BaThP₂O₈ (space group C2/c) / r²SCAN shifted to the HSE06 gap / refractive index at 589 nm for light polarized at 25° to a: 1.73 / principal index of refraction at λ = 589 nm with vibration direction 13° from c: 1.75 / RI at 589 nm (along b): 1.76